Computed values

formula & symmetry & method & result \\
\hline
lithium monophosphide (LiP) & No. 14 & DFT-r2SCAN & vibrational entropy at 50 K 2.2 J/(mol K); vibrational entropy at 100 K 10.4 J/(mol K); vibrational entropy at 200 K 30.2 J/(mol K); vibrational entropy at 298 K 46.2 J/(mol K); vibrational entropy at 600 K 78.4 J/(mol K); vibrational entropy at 1000 K 103.2 J/(mol K) \\
Ba2Mg6ZnGa & R-3m & DFT-r2SCAN & energy above the ground-state hull 71 meV atom⁻¹; atomization energy per atom 1.98 eV per atom; electronic density of states at the Fermi level N(E$_{F}$) 0.36 per eV per atom; bare Sommerfeld coefficient 8.4 mJ/(mol K²); density ρ 3.22 g/cm³ \\